First-principles data

## Ir0.75Bi1.25Te3 [R-3m], configurationally random alloy
r²SCAN+rVV10 results
mixing energy: 17.9 meV/atom
interaction parameter: 0.191 eV per shared site
net spin moment: 0.00 μB/atom
density: 8.50 g/cm³
volume above Vegard's law: 2.4 %